At the SevenNet-0 (machine-learned potential) level, Fe6ZnGe (P4/mmm) (+1.6% biaxial strain in the (001) plane) shows a V/N of 12.3 Å³/atom.
According to r2SCAN, BaLu2O4 (Fd-3m) has a single-axis rms displacement u_rms (Ba, 0 K) of 0.036 Å, a single-axis rms displacement u_rms (Lu, 0 K) of 0.030 Å and a single-axis rms displacement u_rms (O, 0 K) of 0.057 Å.
According to r2SCAN+rVV10, NpHIBr (R3m) has an energy above the hull (EAH) of 0.0 meV atom⁻¹, an energy of cohesion of 3.93 eV atom⁻¹, a mass per unit volume of 7.10 g cm⁻³ and a ΔHf (incl. SOC) of -1.326 eV atom⁻¹.
According to r2SCAN, orthorhombic HfCoAs (Pnma, #62) has a bulk elastic modulus of 194 GPa.
At the r2SCAN level, orthorhombic GdFe6Sn6 (Cmcm, #63) shows a C11 of 237 GPa, a C12 of 40.1 GPa, a C13 of 38.6 GPa, a C22 of 191 GPa, a C23 of 64.0 GPa and a C33 of 194 GPa.
At the r2SCAN level, a-W52B40Hf8 (remark: a learned potential made the glass; this method failed its lab check) shows a thermal conductivity κ at 100 K of 1.76 W/m·K, a thermal conductivity κ at 150 K of 2.48 W/m·K, a thermal conductivity κ at 200 K of 3.17 W/m·K, a thermal conductivity κ at 250 K of 3.84 W/m·K, a thermal conductivity κ at 400 K of 5.81 W/m·K and a thermal conductivity κ at 500 K of 7.16 W/m·K.
At the r2SCAN+rVV10 level, cubic Ir (110) on top of rhombohedral B6P (01-12) shows a minimum distance across the interface d_min of 2.00 Å and a potential step due to the interface dipole of 0.269 eV.
According to HSE06, orthorhombic MgCaO2 (Pmmn, #59) has a calculated band gap of 5.87 eV.